First-principles data

- TaTiHf4Si4 (P4/m): PET-OMat-S (machine-learned potential) unit cell volume (Z = 1) 172.7 Å³
- Y3AgAl5 (P-62m): DFT (PBEsol) unit cell volume (9 atoms) 184.7 Å³
- MoW3Si8 (C2/m): DFT (PBEsol) volume of the conventional unit cell 321.6 Å³, number of formula units Z 2, volume per atom 13.40 Å³
- Mg3TeSe2 (Immm): DFT (PBEsol) unit cell volume 265.0 Å³, number of formula units Z 2
- RuCu4Al5 (P4/m): DFT (r2SCAN) conventional cell volume 129.6 Å³, number of atoms in the cell 10
- alpha-quartz-type gallium orthoarsenate (P3121): DFT (r2SCAN) unit-cell volume (18 atoms) 247.9 Å³
- CuAl3 (I4/mmm): BLYP cell volume (8 atoms) 127.4 Å³
- strontium nitrate (Pa-3): LAK unit cell volume (36 atoms) 465.1 Å³, volume per atom 12.92 Å³
- NaBi(CO3)2 (Pmc21): DFT (r2SCAN) unit-cell volume (Z = 2) 236.0 Å³, volume per atom 11.80 Å³
- La2Ni3 (Cmce): DFT (LDA) unit cell volume (20 atoms) 358.0 Å³, volume per atom 17.90 Å³
- Ba2MnSbO6 (I4/mmm): DFT (PBE) cell volume 276.2 Å³, number of atoms in the cell 20
- BaZn3Al2 (Cmcm): DFT (r2SCAN) volume of the conventional unit cell (Z = 4) 488.9 Å³